Crystal, Symmetry, Method, Net magnetic moment [μB per formula unit]
PbCrS2Cl, No. 62, GGA-PBE, 3.0
CsGdCdTe3, No. 63, r²SCAN+rVV10, 0.00